Computed values

Zr₂BeAl₃ [P6₃/mmc] by linear response in r²SCAN → electron-phonon interaction constant λ 0.17
SrLaAgSeS₂ [Cmcm] by r²SCAN+rVV10 (remark: elastically unstable) → C44 -14.6 GPa, C55 26.5 GPa, C66 33.6 GPa
RuIrF₆ [P312] by r2SCAN meta-GGA → mean on-site interatomic force constant (IFC) for Ru 499 N/m, mean on-site interatomic force constant (IFC) for Ir 596 N/m, mean on-site interatomic force constant (IFC) for F 167 N/m
LaRu₂SiAs [I4mm], under an applied pressure of 2 GPa by rev-vdW-DF2 → average volume per atom 18.0 Å3/atom
SrMg₂WN₄ [Pmn2₁] by r2SCAN meta-GGA (remark: without LO-TO splitting) → highest phonon wavenumber at q = 0 (without LO–TO splitting) 928 cm^-1
FeCo₂ [P3̄m1] by r2SCAN meta-GGA → enthalpy of formation 0.02 eV/atom
Eu4B4O11F2 [C2/c] by r2SCAN meta-GGA → enthalpy of formation -3.09 eV/atom
CsKTe [P42/mmc] by HSE06 hybrid DFT → theoretical min. direct gap 2.580 eV